Simulation summary

compound & space group & method & total DOS at the Fermi energy calculated with SOC [per eV per atom] & spin-orbit-corrected cohesive energy E$_{coh}$ [eV atom⁻¹] \\
\hline
Ni5IrZn6 & Cmmm & DFT (r2SCAN) & 0.42 & 3.42 \\